Crystal  Symmetry  Method  Other spins edge below the valence band top [eV]  Other spins edge above the conduction band bottom [eV]
Li4Fe3SbP4O16  P1  r2SCAN+U  0.20  1.15